Simulation summary

Ag10Si4O13 [P-1], O-site F (FO), Wyckoff site 2i, x = 0.02, y = 0.79, z = 0.12
functional: hybrid DFT (HSE06)
(+/0) charge transition level above the VBM: 1.58 eV
(+/0) charge transition level below the CBM: 0.05 eV

KTbS2 [R-3m], S-site F (FS)
functional: hybrid DFT (HSE06)
remark: 4f levels left out
(+/0) charge transition level above the VBM: 3.13 eV
(+/0) charge transition level below the CBM: 0.06 eV

Bi12GeO20 [I23], Ge-on-Bi antisite defect (GeBi)
functional: DD-RSH-CAM
(+/-) charge transition level above the VBM: 3.10 eV
(+/-) charge transition level below the CBM: 1.17 eV

c-BAs, arsenic–boron divacancy (VAs–VB)
functional: DFT (r2SCAN)
remark: v_As–v_B(-1) can rearrange into a lower defect; v_As–v_B can rearrange into a lower defect
(0/-) charge transition level above the VBM: 0.45 eV

amorphous HfO2, C on Hf's site, mean over sites
functional: hybrid DFT (HSE06)
remark: this method failed its lab check; a learned potential made the glass; the carrier often lies away from the defect
(+/0) charge transition level above the VBM: 1.10 eV
(+/0) charge transition level below the CBM: 4.52 eV

SrCu2GeS4 [P3221], Cu vacancy (VCu)
functional: DD-RSH-CAM
(0/-) charge transition level above the VBM: 0.93 eV
(0/-) charge transition level below the CBM: 2.11 eV

2H-MoS2 [P63/mmc], Mo-site Ba (BaMo)
functional: r2SCAN+rVV10 with HSE06 band edges
remark: further charges may be stable
(+/0) charge transition level above the VBM: 0.08 eV
(+/0) charge transition level below the CBM: 1.40 eV
(0/-) charge transition level above the VBM: 0.37 eV
(0/-) charge transition level below the CBM: 1.11 eV
(-/2-) charge transition level above the VBM: 1.19 eV
(-/2-) charge transition level below the CBM: 0.28 eV

rhombohedral LaAlO3, La-site Zr (ZrLa)
functional: r2SCAN with HSE06 band edges
(+/0) charge transition level above the VBM: 4.45 eV
(+/0) charge transition level below the CBM: 0.87 eV
(0/-) charge transition level above the VBM: 5.29 eV
(0/-) charge transition level below the CBM: 0.02 eV

alpha-Al2O3 [R-3c], Si on Al's site next to Zr on Al's site
functional: DFT (r2SCAN)
(2+/0) charge transition level above the VBM: 4.62 eV
(0/2-) charge transition level above the VBM: 6.63 eV

In2Se3 [Imm2], Se on In's site
functional: DD-RSH-CAM
(+/0) charge transition level above the VBM: 0.30 eV
(+/0) charge transition level below the CBM: 1.15 eV
(0/-) charge transition level above the VBM: 0.53 eV
(0/-) charge transition level below the CBM: 0.92 eV

MgCd2S3 [Imm2], V on Mg's site
functional: hybrid DFT (HSE06)
(+/0) charge transition level above the VBM: 1.94 eV
(+/0) charge transition level below the CBM: 0.84 eV

ordered Mg0.5Zn0.5S [P-4m2], Zn-on-S antisite defect (ZnS)
functional: DD-RSH-CAM
(+/0) charge transition level above the VBM: 3.27 eV
(+/0) charge transition level below the CBM: 1.45 eV
(0/-) charge transition level above the VBM: 3.96 eV
(0/-) charge transition level below the CBM: 0.75 eV
(-/2-) charge transition level above the VBM: 4.67 eV
(-/2-) charge transition level below the CBM: 0.04 eV

beta-Ga2O3, Fe–Sn complex (FeGa–SnGa)
functional: PBE0
(+/0) charge transition level above the VBM: 3.74 eV

RbYS2 [R-3m], Y-site Cr (CrY)
functional: DD-RSH-CAM
(2+/0) charge transition level above the VBM: 0.78 eV
(2+/0) charge transition level below the CBM: 3.29 eV
(0/-) charge transition level above the VBM: 2.33 eV
(0/-) charge transition level below the CBM: 1.74 eV

CdS [P63mc], S on Cd's site, site 2b at 1/3 2/3 0.17
functional: DD-RSH-CAM
(-/2-) charge transition level above the VBM: 2.47 eV
(-/2-) charge transition level below the CBM: 0.28 eV

w-AlN, Ca–Li complex (CaAl–LiAl)
functional: PBE0
remark: the host may rearrange around Ca_Al–Li_Al(+1)
(+/0) charge transition level above the VBM: 0.97 eV

Hf2ZrPt4Sb4 [I-42m], Sb-site O (OSb), 4c site (0, 0.5, 0)
functional: hybrid DFT (HSE06)
remark: further charges may be stable
(0/-) charge transition level above the VBM: 0.73 eV
(0/-) charge transition level below the CBM: 0.74 eV
(-/2-) charge transition level above the VBM: 1.18 eV
(-/2-) charge transition level below the CBM: 0.28 eV

Na8Ga2O7 [P21/c], native Na interstitial (Na_i)
functional: DD-RSH-CAM
(+/0) charge transition level above the VBM: 6.23 eV
(+/0) charge transition level below the CBM: 0.07 eV

InAl2Sb3 [Cc], Sb-site C (CSb), 4a (0.13, 0.26, 0.87)
functional: hybrid DFT (HSE06)
(0/-) charge transition level above the VBM: 0.03 eV
(0/-) charge transition level below the CBM: 1.59 eV

Rb2SrThS4 [P2/m], Li on Sr's site
functional: r2SCAN+rVV10 with HSE06 band edges
(3+/+) charge transition level above the VBM: 0.31 eV
(3+/+) charge transition level below the CBM: 2.90 eV
(+/0) charge transition level above the VBM: 0.88 eV
(+/0) charge transition level below the CBM: 2.32 eV
(0/-) charge transition level above the VBM: 0.98 eV
(0/-) charge transition level below the CBM: 2.22 eV

NbRuSb half-Heusler, H at an interstitial site (H_i)
functional: DD-RSH-CAM
(+/0) charge transition level above the VBM: 0.82 eV
(+/0) charge transition level below the CBM: 0.00 eV

BaAg2O2 [I41/amd], native O interstitial (O_i)
functional: r2SCAN with HSE06 band edges
remark: further charges may be stable
(0/-) charge transition level above the VBM: 1.67 eV
(0/-) charge transition level below the CBM: 1.39 eV
(-/2-) charge transition level above the VBM: 1.85 eV
(-/2-) charge transition level below the CBM: 1.21 eV

BaHf(BO3)2 [R-3c], B-site Si (SiB)
functional: r2SCAN with HSE06 band edges
(+/0) charge transition level above the VBM: 3.70 eV
(+/0) charge transition level below the CBM: 2.89 eV
(0/-) charge transition level above the VBM: 4.16 eV
(0/-) charge transition level below the CBM: 2.43 eV

SrSeO3 [P21/m], Y on Sr's site
functional: hybrid DFT (HSE06)
(+/-) charge transition level above the VBM: 3.73 eV
(+/-) charge transition level below the CBM: 1.42 eV